Task: estimate the r2SCAN with spin–orbit coupling result for ScHfCoCu (F-43m, #216).
Answer: orbital moment of Sc for a-axis magnetisation -0.015 μB and orbital moment of Co for a-axis magnetisation 0.062 μB

Q: What does r2SCAN with spin–orbit coupling give for NbNi14Sn (P4/mmm, #123)?
A: The Nb orbital moment for magnetization along the c axis is -0.004 μB and the Nb orbital moment for magnetization along the b axis is -0.003 μB.

Task: estimate the r2SCAN with spin–orbit coupling result for ZrWFe4 (F-43m).
Answer: orbital moment of Zr for a-axis magnetisation -0.018 μB, orbital moment of W for a-axis magnetisation -0.131 μB and orbital moment of Fe for a-axis magnetisation 0.052 μB

Task: estimate the r2SCAN with spin–orbit coupling result for Mo2Mn3Ni (P63/mmc).
Answer: Mo orbital moment for magnetization along the c axis -0.001 μB

Q: What does r2SCAN with spin–orbit coupling give for FeC6O4Cl2·3H2O (C2/c, #15)?
A: The orbital moment per Fe atom for M ∥ [1 0 0.22] is 0.044 μB and the Fe orbital moment for magnetization along the b axis is 0.038 μB.

Task: estimate the r2SCAN with spin–orbit coupling result for CaCoN (P4/mmm, #123).
Answer: Co orbital moment for magnetization along the c axis 0.022 μB and orbital moment of Co for a-axis magnetisation 0.061 μB

Q: What does r2SCAN with spin–orbit coupling give for Ba4MnSn3O12 (Im-3m, #229)?
A: The orbital moment of Mn for a-axis magnetisation is -0.021 μB.

Q: What does r2SCAN with spin–orbit coupling give for Mn2Rh (Cmcm, #63)?
A: The Rh orbital moment for magnetization along the c axis is 0.009 μB and the Rh orbital moment for magnetization along the b axis is -0.005 μB.

Q: What does r2SCAN with spin–orbit coupling give for Sc2Co2Al (Cmmm, #65)?
A: The Co orbital moment for magnetization along the c axis is 0.050 μB, the Sc orbital moment for magnetization along the b axis is -0.004 μB and the Co orbital moment for magnetization along the b axis is 0.056 μB.

Q: What does r2SCAN with spin–orbit coupling give for CsCo2S2 (I4/mmm)?
A: The Co orbital moment for magnetization along the c axis is 0.076 μB and the orbital moment of Co for a-axis magnetisation is 0.090 μB.

Task: estimate the r2SCAN with spin–orbit coupling result for Zr3Fe5Co3Al (R3m, #160).
Answer: Co orbital moment for magnetization along the c axis 0.067 μB and orbital moment of Co for a-axis magnetisation 0.075 μB

Q: What does r2SCAN with spin–orbit coupling give for AgMnSe2 (P3m1, #156)?
A: The Ag orbital moment for magnetization along the c axis is 0.004 μB and the orbital moment of Ag for a-axis magnetisation is 0.003 μB.

Task: estimate the r2SCAN with spin–orbit coupling result for V2Rh3Pd (Cmmm, #65).
Answer: V orbital moment for magnetization along the c axis -0.002 μB, Pd orbital moment for magnetization along the c axis 0.010 μB, orbital moment of V for a-axis magnetisation -0.005 μB and orbital moment of Pd for a-axis magnetisation 0.007 μB

Task: estimate the r2SCAN with spin–orbit coupling result for Ti3VN4 (Pm-3m, #221).
Answer: orbital moment of V for a-axis magnetisation -0.020 μB

Task: estimate the r2SCAN with spin–orbit coupling result for ordered Hf0.5Zr0.5Co (Fm-3m, #225).
Answer: orbital moment of Zr for a-axis magnetisation -0.026 μB and orbital moment of Co for a-axis magnetisation 0.057 μB

Task: estimate the r2SCAN with spin–orbit coupling result for CoRh4CuGa2 (P4/mmm, #123).
Answer: Co orbital moment for magnetization along the c axis 0.086 μB, Cu orbital moment for magnetization along the c axis -0.004 μB, orbital moment of Co for a-axis magnetisation 0.085 μB and orbital moment of Cu for a-axis magnetisation 0.001 μB